Q: What does SevenNet-0 (machine-learned potential) give for ZrPtZn intermetallic (#189) (keeping the ZrPtAl lattice)?
A: The min. optical phonon freq. at Γ (imag. as negative) is 15.74 1/cm.

Q: What does PET-MAD-S 1.6 (machine-learned potential) give for YPdLi4 intermetallic (#216)?
A: The min. optical phonon freq. at Γ (imag. as negative) is 78.43 1/cm.

Task: estimate the LDA result for potassium aluminum silicide (KAlSi) (#194).
Answer: min. optical phonon freq. at Γ (imag. as negative) 71.10 1/cm

Q: What does PBEsol give for MgPt2Al intermetallic (#123)?
A: The min. optical phonon freq. at Γ (imag. as negative) is 76.03 1/cm, the basal-plane ρ_e-ph at 300 K is 4.501 μΩ cm, the e-ph resistivity at 300 K (I ∥ c) is 3.799 μΩ cm, the electron-phonon interaction constant lambda is 0.186 and the electron mean free path at 300 K is 39.20 nm.

Q: What does PET-OMAD-S (machine-learned potential) give for CuGeSbTe (R3m)?
A: The min. optical phonon freq. at Γ (imag. as negative) is 35.13 1/cm.

Task: estimate the PET-OMat-S (machine-learned potential) result for Hf2Ir2Co2GaAl (P-4m2).
Answer: min. optical phonon freq. at Γ (imag. as negative) 90.63 1/cm

Q: What does PET-OMat-S (machine-learned potential) give for Au8Sn intermetallic (#139)?
A: The min. optical phonon freq. at Γ (imag. as negative) is 34.55 1/cm.

Task: estimate the r2SCAN result for Mg2SnGeN4 (#31).
Answer: min. optical phonon freq. at Γ (imag. as negative) 107.5 1/cm, ⟨ε_∞⟩ 5.123 and long-wavelength refractive index n_∞ averaged over polarisation directions 2.263

Q: What does r2SCAN+D3(BJ)-ATM give for ScNbO4 (F-43m)?
A: The min. optical phonon freq. at Γ (imag. as negative) is 32.60 1/cm, the ⟨ε_∞⟩ is 2.415, the long-wavelength refractive index n_∞ averaged over polarisation directions is 1.554 and the birefringence n_∥ − n_⊥ relative to the optic axis is 0.000.

Task: estimate the r2SCAN+D3(BJ) result for Li2TeIBr5 (#8) ([100] axis strained uniaxially by -2%).
Answer: min. optical phonon freq. at Γ (imag. as negative) 60.41 1/cm

Task: estimate the HSEsol result for LaAg2Al2 intermetallic (#139) (at a pressure of 1.5 GPa).
Answer: min. optical phonon freq. at Γ (imag. as negative) 59.95 1/cm

Task: estimate the PBEsol result for Sc2ZnIn (P4/mmm) (+6.75% shear strain between [100] and [001]).
Answer: min. optical phonon freq. at Γ (imag. as negative) 101.3 1/cm

Q: What does CAM-B3LYP give for silver bismuth fluoride (AgBiF4) (#141) (under biaxial strain of +2.4% in the (001) plane, other dimensions fixed)?
A: The min. optical phonon freq. at Γ (imag. as negative) is -89.70 1/cm.

Q: What does SevenNet-l3i5 (machine-learned potential) give for sodium beryllium arsenide (NaBe4As3) (#166)?
A: The min. optical phonon freq. at Γ (imag. as negative) is 29.92 1/cm.

Task: estimate the r2SCAN result for Ag2O3 (Fdd2) (+3% uniaxial strain along [001]).
Answer: min. optical phonon freq. at Γ (imag. as negative) 108.5 1/cm

Q: What does PBEsol give for Sr2CaCu intermetallic (#99)?
A: The min. optical phonon freq. at Γ (imag. as negative) is 53.03 1/cm, the basal-plane ρ_e-ph at 300 K is 28.13 μΩ cm, the e-ph resistivity at 300 K (I ∥ c) is 20.66 μΩ cm, the electron-phonon interaction constant lambda is 0.242 and the electron mean free path at 300 K is 8.984 nm.

Task: estimate the PBEsol result for ordered AlAs0.6Sb0.4 (#44) (biaxially strained by +1% in the (001) plane).
Answer: min. optical phonon freq. at Γ (imag. as negative) 55.90 1/cm, isotropic average of the lattice thermal conductivity tensor at 300 K 25.93 W/(m K) and orientation-averaged phonon thermal conductivity at 300 K for isotopically pure material 26.20 W/(m K)

Task: estimate the WC result for delta-AuSn.
Answer: min. optical phonon freq. at Γ (imag. as negative) 53.07 1/cm

Task: estimate the PBEsol result for titanium carbide (Ti3C) (#65).
Answer: min. optical phonon freq. at Γ (imag. as negative) 189.2 1/cm

Q: What does MACE-MPA-0 (machine-learned potential) give for scandium nickel gallium germanide (Sc3NiGa3Ge2) (#189)?
A: The min. optical phonon freq. at Γ (imag. as negative) is 93.32 1/cm.

Q: What does HSE06 give for HfGa5 (Cmmm) (on the lattice of HfAl5)?
A: The min. optical phonon freq. at Γ (imag. as negative) is 49.70 1/cm.

Task: estimate the HSE06 result for strontium bismuth selenide (SrBiSe3) (#12).
Answer: min. optical phonon freq. at Γ (imag. as negative) 43.79 1/cm

Task: estimate the r2SCAN result for Mn2Ge (P63/mmc) (-1% biaxial strain in the (0001) plane).
Answer: min. optical phonon freq. at Γ (imag. as negative) 124.9 1/cm

Q: What does SevenNet-0 (machine-learned potential) give for hafnium zirconium platinum sulfide (HfZr2PtS8) (#12)?
A: The min. optical phonon freq. at Γ (imag. as negative) is 30.14 1/cm.

Q: What does PBEsol give for palladium platinum telluride (PdPt3Te4) (#12)?
A: The min. optical phonon freq. at Γ (imag. as negative) is 44.58 1/cm.

Q: What does r2SCAN give for CaCu4In intermetallic (#216) ([001] axis strained uniaxially by +0.75%)?
A: The min. optical phonon freq. at Γ (imag. as negative) is 102.8 1/cm.

Experiment gives CdSiO3 (orthorhombic) a refractive index of 1.739 (at 589 nm).
Task: estimate the PBEsol result for CdSiO3 (#148).
Answer: min. optical phonon freq. at Γ (imag. as negative) 117.8 1/cm, ⟨ε_∞⟩ 4.203, long-wavelength refractive index n_∞ averaged over polarisation directions 2.050 and birefringence n_∥ − n_⊥ relative to the optic axis 0.140

Task: estimate the r2SCAN result for Sn3SbO4F3 (#146).
Answer: min. optical phonon freq. at Γ (imag. as negative) 57.62 1/cm, ⟨ε_∞⟩ 4.054, long-wavelength refractive index n_∞ averaged over polarisation directions 2.013 and birefringence n_∥ − n_⊥ relative to the optic axis 0.159

Q: What does PET-OMat-S (machine-learned potential) give for BaZn3Ga intermetallic (#107)?
A: The min. optical phonon freq. at Γ (imag. as negative) is 54.58 1/cm.

Task: estimate the PBEsol result for NbIrCo4 intermetallic (#216).
Answer: min. optical phonon freq. at Γ (imag. as negative) 101.9 1/cm

Q: What does HSE06 give for francium cadmium hydride (Fr2CdH4) (#139) (under +1.8% shear between [001] and [110])?
A: The min. optical phonon freq. at Γ (imag. as negative) is -186.5 1/cm.

Task: estimate the PET-OMAD-S (machine-learned potential) result for barium silver aluminum sulfide (BaAg2AlS4) (#23).
Answer: min. optical phonon freq. at Γ (imag. as negative) 45.45 1/cm